## Ge/ZnSe heterojunction, coherently strained to (110)-oriented Si0.0625Ge0.9375
HSE06 with spin–orbit coupling results
remark: this method failed a lab check: barrier for electrons
CBO (ZnSe relative to Ge): 0.070 eV
experimental value: the interface of Ge with ZnSe: conduction band offset 0.51 eV (ZnSe's edge is the higher, average of several measurements, amorphous and crystalline Ge, photoemission)

## TaIr3Ga2 (P4/mmm, tetragonal), at 5 GPa
r2SCAN-L results
DOS near E_F (about ±0.2 eV): 0.279 states/eV per atom

## La2SeF4 (R-3m, rhombohedral)
r2SCAN results
E_f: -4.0 eV per atom

## Fe3O2(PO4)2 (P2_1/c, monoclinic)
r2SCAN+U results
centroid of the Fe-projected phonon DOS: 260 cm⁻¹
centroid of the P-projected phonon DOS: 634 cm⁻¹
centroid of the O-projected phonon DOS: 486 cm⁻¹

## Hf2WC3 (C2/m, monoclinic)
r2SCAN results
net magnetization: 0.0 Bohr magnetons per atom

## SrZnPt2Sn (I-4m2, tetragonal)
PET-MAD-S 1.6 (machine-learned potential) results
min. optical phonon freq. at Γ (imag. as negative): 81.92 cm⁻¹

## HfZr3O8 (C222, orthorhombic)
MACE-MPA-0 (machine-learned potential) results
bulk modulus B: 156 GPa

## Ta3Rh2Ir (P4/mmm, tetragonal)
r2SCAN results
real part of the relative permittivity at 633 nm: 9.6
ε″(633 nm): 21

## PtIn2 (Fm-3m, cubic)
MACE-MPA-0 (machine-learned potential) results
min. optical phonon freq. at Γ (imag. as negative): 126.8 cm⁻¹

## TiV5 (P-1, triclinic)
r2SCAN results
bulk modulus B: 143 GPa

## Ir3SiGe (P2/c, monoclinic), (2,2) superlattice
PET-OMat-S (machine-learned potential) results
cell volume per atom: 15 Å^3/atom

## C14H8Br2 (C2/c, monoclinic)
r2SCAN+rVV10 results
E_f: 0.0 eV per atom

## V0.35W0.65S2 (R3m, rhombohedral), random solid solution
r2SCAN+rVV10 results
E_f: -0.9 eV per atom

## R-3m As(0001) on Fm-3m Cu(111)
r2SCAN+rVV10 results
interface separation energy: 1.39 J/m^2
shortest interatomic distance across the interface: 2.34 Å
contact potential: -0.448 eV

## MgPtPdAg (Pmmm), neutral Mg-on-Pt antisite, 32-atom cell
PBEsol results
DOS near E_F (about ±0.4 eV): 0.348 states/eV per atom

## Zr5Si3P (P6_3/mcm, hexagonal)
r2SCAN results
imaginary part of the interband dielectric function at 0.5 eV: 41
imaginary part of the interband dielectric function at 0.75 eV: 32
imaginary part of the interband dielectric function at 1 eV: 30
imaginary part of the interband dielectric function at 1.25 eV: 25
imaginary part of the interband dielectric function at 1.5 eV: 24
imaginary part of the interband dielectric function at 2 eV: 21

## Cd4TeSe3 (P-43m, cubic)
r2SCAN+rVV10 results
pressure dependence ∂ν_i/∂P of the highest-frequency vibration: 7.0 cm-1/GPa
γ_i of the highest-frequency mode: 1.98
min. Grüneisen γ (modes ≥ 50 cm-1): 1.0
incompressibility: 51 GPa

## Mn5Fe3Si16 (Cm, monoclinic)
r2SCAN results
crystal density: 4.87 g/cm³
formation energy with respect to competing phases: 23 meV per atom
cohesion energy: 4.60 eV per atom

## CaAgBi (P63/mmc), holes
HSE06 with spin–orbit coupling results
300 K Seebeck coefficient when doped to 1e+18 carriers per cubic centimeter: -34 uV/K
300 K Seebeck coefficient when doped to 1e+19 carriers per cubic centimeter: -34 uV/K
300 K Seebeck coefficient when doped to 1e+20 carriers per cubic centimeter: -23 uV/K

## FeGa2Cl6 (C2/c, monoclinic)
r2SCAN+U+rVV10 results
cell volume per atom: 25 Å^3/atom

## Hf2SnO2 (I4/mmm, tetragonal)
r2SCAN results
crystal density: 10.87 g/cm³
formation energy with respect to competing phases: 151 meV per atom
cohesion energy: 6.62 eV per atom
electronic DOS g(E_F): 0.35 per eV per atom

## NbCu3 (Pm-3m)
SevenNet-0 (machine-learned potential) results
min. optical phonon freq. at Γ (imag. as negative): 138.2 cm⁻¹

## Sc2PtAl3 (P6_3/mmc, hexagonal)
r2SCAN results
normalized volume derivative of the magnetic moment, (V/M)(dM/dV): 1.08
bulk modulus: 121 GPa

## 2H-VTe2
r2SCAN+rVV10 results
energy barrier for interlayer sliding: 2.02 meV/Å²
sliding barrier ΔE_slide (larger value if there are two inequivalent gaps): 2.02 meV/Å²

## Zn3(PO4)2 (P-1, triclinic)
r2SCAN results
closest P–O contact distance: 1.52 Å
closest Zn–O contact distance: 1.93 Å

## YAg2Zn (Cmcm)
r2SCAN results
11 component of the elastic stiffness tensor in Voigt notation: 73.9 GPa
12 component of the elastic stiffness tensor in Voigt notation: 67.4 GPa
13 component of the elastic stiffness tensor in Voigt notation: 64.7 GPa
22 component of the elastic stiffness tensor in Voigt notation: 128 GPa
23 component of the elastic stiffness tensor in Voigt notation: 80.9 GPa
33 component of the elastic stiffness tensor in Voigt notation: 115 GPa

## Rb2Cu2AuBr6 (C2/m, monoclinic)
r2SCAN+rVV10 results
density of electronic states at ε_F: 0.22 per eV per atom

## C13H11FeNO (P-1)
r2SCAN+rVV10 results
hull distance: 240 meV per atom
cohesion energy: 5.15 eV per atom
crystal density: 1.68 g/cm³

## Ni12AlP3 (P4/mmm)
r2SCAN+rVV10 results
DOS near E_F (about ±0.4 eV): 0.727 states/eV per atom

## KAcZn2H8 (P-3, trigonal)
r2SCAN results
cell volume per atom: 15 Å^3/atom

## Sr2MnO3Cl (P4/nmm, tetragonal)
HSE06 results
computed energy gap: 0.8 eV

## Sc3FeSi3 (Pnma, orthorhombic)
r2SCAN results
net magnetization: 0.0 Bohr magnetons per atom